DFT results

At the r²SCAN+U level, LiPbCrO4 in Imma shows a d_NN(Li–O) of 1.94 Å, a d_NN(Cr–O) of 2.01 Å and a d_NN(Pb–O) of 2.17 Å.
According to r²SCAN+U, MnRhTeO6 in P-31c, No. 163 has a d_NN(Te–O) of 1.94 Å, a d_NN(Rh–O) of 1.99 Å and a d_NN(Mn–O) of 2.16 Å.
At the r2SCAN level, Y4HfIr5 in P4/mmm, No. 123 shows a d_NN(Hf–Ir) of 2.80 Å and a d_NN(Y–Ir) of 2.92 Å.
According to r2SCAN, Ca2Pd3Ge2 in Pmma, No. 51 has a d_NN(Pd–Ge) of 2.52 Å and a d_NN(Ca–Pd) of 2.92 Å.
At the r2SCAN level, Ba2Pt3AuSi4 in P-4m2, No. 115 shows a d_NN(Pt–Si) of 2.50 Å, a d_NN(Au–Si) of 2.57 Å and a d_NN(Ba–Si) of 3.33 Å.
At the r²SCAN+rVV10 level, RbHgTe in Imm2, No. 44 shows a closest Hg–Hg contact distance of 2.80 Å, a d_NN(Hg–Te) of 3.02 Å and a d_NN(Rb–Hg) of 3.49 Å.
According to r2SCAN, Mg2TeS4 in Fdd2 has a d_NN(Te–S) of 2.50 Å and a d_NN(Mg–S) of 2.55 Å.
At the r²SCAN+rVV10 level, C5H5N3OS in P21/c, No. 14 shows a d_NN(H–O) of 1.02 Å, a d_NN(H–N) of 1.03 Å, a d_NN(C–H) of 1.09 Å, a d_NN(C–N) of 1.16 Å, a d_NN(C–O) of 1.31 Å and a closest C–C contact distance of 1.39 Å.
According to r²SCAN+rVV10, C6H7NO5 in P-1, No. 2 has a d_NN(H–O) of 1.01 Å, a d_NN(H–N) of 1.02 Å, a d_NN(C–H) of 1.08 Å and a d_NN(C–O) of 1.22 Å.
According to r2SCAN, YRu2Zn2C in P4/mmm, No. 123 has a d_NN(Ru–C) of 2.03 Å, a closest Zn–Zn contact distance of 2.36 Å and a d_NN(Y–C) of 2.71 Å.
According to r²SCAN+rVV10, C10H12ClNO in P-1, No. 2 has a d_NN(H–N) of 1.02 Å, a d_NN(C–H) of 1.08 Å, a d_NN(C–O) of 1.23 Å, a closest C–C contact distance of 1.38 Å and a d_NN(C–Cl) of 1.78 Å.
According to r2SCAN, LaCeH4 in P4/mmm has a d_NN(Ce–H) of 2.41 Å and a d_NN(La–H) of 2.45 Å.
According to r2SCAN, BaLaMn2S5 in P4/mmm, No. 123 has a d_NN(Mn–S) of 2.34 Å, a d_NN(La–S) of 2.99 Å and a d_NN(Ba–S) of 3.36 Å.
At the r²SCAN+rVV10 level, NaTlBeI4 in P21/m shows a d_NN(Be–I) of 2.41 Å, a d_NN(Na–I) of 3.14 Å and a d_NN(Tl–I) of 3.45 Å.
At the r2SCAN level, La2CuSnO6 in P21/m, No. 11 shows a d_NN(Cu–O) of 1.96 Å, a d_NN(Sn–O) of 2.04 Å and a d_NN(La–O) of 2.36 Å.
At the r²SCAN+rVV10 level, C18H14O in P21, No. 4 shows a d_NN(H–O) of 0.99 Å, a d_NN(C–H) of 1.07 Å and a closest C–C contact distance of 1.21 Å.